DFT results

Within r2SCAN, CoPtO2 (platinum cobaltate) (R-3m) is found to have a share of sunlight that a flat surface absorbs of 48 %, a plasmonic quality −ε1/ε2 at 633 nm of 0.00, a reflectance at 633 nm of 44 %, a transmittance of daylight through a film 10 nm thick of 29 %, a contrast of the reflectance between polarisations at 633 nm of 13 points and a mean ε2 of the transitions between bands from 800 to 2500 nm of 9.9.
Within r2SCAN, Li2ZnGa2 (R-3m) is found to have a share of sunlight that a flat surface absorbs of 28 %, a plasmonic quality −ε1/ε2 at 250 nm of 1.98, a reflectance at 250 nm of 74 %, a transmittance of daylight through a film 10 nm thick of 17 % and a contrast of the reflectance between polarisations at 250 nm of 0 points.